{"formula": "Ba3H2Nb8O11", "sg": "I4/mmm", "xc": "r²SCAN", "unit cell volume [Å³]": 679.7, "number of atoms in the cell": 48, "volume per atom [Å³]": 14.16}
{"formula": "CuZn2O3", "sg": "P3m1", "xc": "PBEsol", "unit cell volume [Å³]": 139.4, "number of formula units Z": 2}